formula & space group & method & remark & net moment [μB/formula unit] \\
\hline
CsTl(NO$_{3}$)$_{2}$ & Pmm2, No. 25 & r2SCAN & - & 0.00 \\
Sm2TiAlO6 & P4/mmm, #123 & PBE & another spin order may be lower & 10.98 \\
Ti$_{3}$Fe$_{8}$Al & R3m, No. 160 & r2SCAN & - & 14.21 \\
Mg$_{3}$CrN$_{4}$ & Pmn2$_{1}$, No. 31 & r2SCAN & - & 0.00 \\